Simulation summary

Q: What does DFT (PBEsol) give for vacancy-ordered double perovskite Rb2PdCl6?
A: The unit cell volume (36 atoms) is 944.8 Å³.

Q: What does DFT (PBEsol) give for KO [P63/mmc]?
A: The unit cell volume is 141.4 Å³ and the number of atoms in the cell is 8.